orthorhombic MoCrB₂ [#38]
functional: PET-OMat-S (machine-learned potential)
conventional cell volume (Z = 2): 75.45 Å³

Sr4SiGeO8 [F222]
functional: rigid-ion Morse (force field)
conventional cell volume: 904.6 Å³
number of formula units Z: 4

Ba2PbBiO6 [C2/m]
functional: r2SCAN
conventional cell volume (Z = 2): 324.4 Å³
volume per atom: 16.22 Å³

brannerite-type ZnV2O6 [C2/m]
functional: LDA
conventional cell volume: 186.4 Å³
number of atoms in the cell: 18